{"compound": "tetragonal AgAlGa₄S₈", "space_group": "P4̄2m, #111", "method": "TM", "remark": "doubtful: the cell isn't fully relaxed", "E_f [eV atom⁻¹]": -0.73}
{"compound": "triclinic As₄BrC₁₂F₃₁N₁₂", "space_group": "P1, #1", "method": "HSE06+D3", "E_f [eV atom⁻¹]": -1.25}